First-principles data

| formula | symmetry | functional | result |
|---|---|---|---|
| CCoRh2Sc | P4/mmm | r2SCAN+SOC | Co orbital moment for magnetization along the c axis 0.037 Bohr magnetons |
| Cr4CuGaTe8 | F-43m | r2SCAN+SOC | Cu orbital moment for magnetization along the a axis 0.002 Bohr magnetons; Cr orbital moment for magnetization along the a axis 0.017 Bohr magnetons |
| NiPtRhV | I-4m2 | r2SCAN+SOC | orbital moment μ_L of V with magnetisation parallel to [110] -0.004 Bohr magnetons |
| MnNi3ScZr | R3m | r2SCAN+SOC | Ni orbital moment for magnetization along the a axis 0.020 Bohr magnetons |